First-principles data

formula	symmetry	functional	remark	result
Ni3Pd13	Amm2, #38	r2SCAN meta-GGA	-	net moment per formula unit 7.39 μB
Rb3ErV2O8	P-3m1, #164	TM	not the ground state	net magnetisation 3.00 μB per formula unit
Ce2Sc2Si2C	I4/mmm, #139	r2SCAN meta-GGA	-	total magnetic moment 2.02 μB per formula unit
cubic SrTiO3	Pm-3m, #221	r2SCAN meta-GGA	-	net moment 0.00 μB/formula unit
MgCo4O5	P3m1, #156	r2SCAN meta-GGA	-	net magnetisation 0.00 μB per formula unit
TaZnAl	Imma, #74	r2SCAN meta-GGA	-	magnetic moment 0.00 μB per formula unit
PbO2	Pa-3	r2SCAN meta-GGA	-	magnetic moment 0.00 μB/formula unit
FeAl	Imma, #74	DFT (PBEsol)	other calculations of this phase find no net moment	total spin moment 1.64 μB per formula unit